Computed values

Task: estimate the DFT (PBE) result for CrB-type NiB.
Answer: cell volume 64.72 Å³ and number of atoms in the cell 8

Q: What does DFT (PBEsol) give for SrP in C2/m?
A: The cell volume (16 atoms) is 480.2 Å³ and the volume per atom is 30.01 Å³.

Q: What does PET-MAD-S 1.6 (machine-learned potential) give for AlIn2AsN4 in No. 6?
A: The cell volume (Z = 1) is 111.9 Å³.

Task: estimate the DFT (PBEsol) result for vacancy-ordered double perovskite ZrRb2Cl6 in No. 225.
Answer: cell volume (36 atoms) 1031 Å³

Q: What does PET-OMAD-S (machine-learned potential) give for SnMg2Cs2Te4 in No. 12?
A: The cell volume is 660.5 Å³ and the number of atoms in the cell is 18.

Q: What does PET-OMAD-S+D3(BJ) (machine-learned potential) give for wurtzite GaN in P63mc?
A: The cell volume is 44.75 Å³ and the number of atoms in the cell is 4.

Q: What does r2SCAN meta-GGA give for Ca4Se3 in No. 166?
A: The cell volume (hexagonal axes, 21 atoms) is 609.0 Å³.

Task: estimate the DFT (PBEsol) result for In2AsP in No. 123.
Answer: cell volume 85.85 Å³, number of formula units Z 1 and volume per atom 21.46 Å³

Q: What does DFT (PBE) give for Zr2MoN3 in No. 164?
A: The cell volume is 68.49 Å³ and the number of atoms in the cell is 6.

Q: What does PBEsol+SOC give for PbCsCO3F in No. 187?
A: The cell volume (7 atoms) is 124.2 Å³.

Q: What does r²SCAN+U give for Cs2NiO4 in No. 12?
A: The cell volume is 824.0 Å³ and the number of atoms in the cell is 28.

Task: estimate the HSE06 hybrid DFT result for SnGe4Si7 in No. 156.
Answer: cell volume 264.6 Å³ and number of atoms in the cell 12